Formula  Symmetry  Theory  Result
tetragonal TiGeO4  I-4m2, no. 119  rigid-ion Morse (force field)  unit cell volume (Z = 2) 129.5 Å³
cubic TiNbRu2  Fm-3m, no. 225  GGA-PBEsol  unit cell volume 236.7 Å³; number of atoms in the cell 16
La3Ni2RhSn3  P-62m  r²SCAN  unit cell volume 202.5 Å³; number of formula units Z 1; volume per atom 22.50 Å³
orthorhombic Sc2AlP3  Immm, no. 71  GGA-PBE  unit cell volume (Z = 2) 217.0 Å³; volume per atom 18.09 Å³
tetragonal Ra2Fe2OSe2F2  I4/mmm, no. 139  r²SCAN  unit cell volume 363.1 Å³; number of formula units Z 2
Lu3GaGe  Pmc21  r²SCAN  unit cell volume (10 atoms) 227.3 Å³
L12 YPt3  Pm-3m, no. 221  LDA  unit cell volume (4 atoms) 65.34 Å³; volume per atom 16.33 Å³
CaHf2Se4  P2/m  r2SCAN+rVV10  unit cell volume 167.7 Å³; number of atoms in the cell 7; volume per atom 23.95 Å³
Co2FeAl  Cmcm  GGA-PBEsol  unit cell volume 356.5 Å³; number of formula units Z 8
tetragonal bismuth sodium titanate (NaBiTi2O6)  P4mm, no. 99  GGA-PBEsol  unit cell volume 122.0 Å³; number of formula units Z 1
cubic Pd3ZnO4  Pm-3n, no. 223  r²SCAN  unit cell volume (Z = 2) 184.0 Å³
MgTiPt6  P4/mmm  HSE06  unit cell volume (8 atoms) 119.5 Å³
rhombohedral magnesium tin nitride (MgSnN2)  R-3m, no. 166  r2SCANh  unit cell volume (hexagonal axes) 133.2 Å³; number of atoms in the cell 12; volume per atom 11.10 Å³
Cu2Ga2SeTe3  Cm  r²SCAN  unit cell volume (32 atoms) 832.3 Å³; volume per atom 26.01 Å³
LiH4WNS4  I-4  r2SCAN+D3(BJ)  unit cell volume (22 atoms) 368.7 Å³
AgInTeSe  P1  LDA  unit cell volume (Z = 3) 282.1 Å³
rhombohedral ZnSb6O13  R3, no. 146  r²SCAN  unit cell volume (hexagonal axes) 849.6 Å³; number of formula units Z 3
tetragonal RuPdNiSi6  I4mm, no. 107  GGA-PBE  unit cell volume (Z = 2) 268.4 Å³; volume per atom 14.91 Å³
beta-lutetium pyrosilicate  -  PET-OMat-S+D3(BJ) (machine-learned potential)  unit cell volume 274.5 Å³; number of atoms in the cell 22
PbCdSSe  R3m  GGA-PBEsol  unit cell volume (hexagonal axes, 12 atoms) 286.2 Å³
monoclinic Ti2Pt6CuAg3  Cm, no. 8  r²SCAN  unit cell volume (24 atoms) 367.3 Å³
orthorhombic Sc3CoAg2  Cmmm, no. 65  LDA  unit cell volume 409.0 Å³; number of atoms in the cell 24
cubic SrVO3  Pm-3m, no. 221  GGA-PBEsol  unit cell volume 55.57 Å³; number of atoms in the cell 5
Lu2Sc2InN5  R3m  r²SCAN  unit cell volume (hexagonal axes) 371.9 Å³; number of formula units Z 3